Computed values

When CsYHgTe$_{3}$ (Cmcm) is calculated with r²SCAN, the unit-cell volume (24 atoms) is 915.1 Å³.